| formula | space group | method | lowest optical phonon at the zone centre (negative if imaginary) [cm⁻¹] | mean lattice thermal conductivity at 300 K [W/(m K)] | lattice thermal conductivity across the c axis at 300 K [W/(m K)] | mean lattice thermal conductivity at 300 K with a single isotope of each element [W/(m K)] |
|---|---|---|---|---|---|---|
| ordered Mg0.2Zn0.8S0.6Te0.4 | I-4m2 | DFT (r2SCAN) | 39.76 | 7.119 | 8.729 | 7.309 |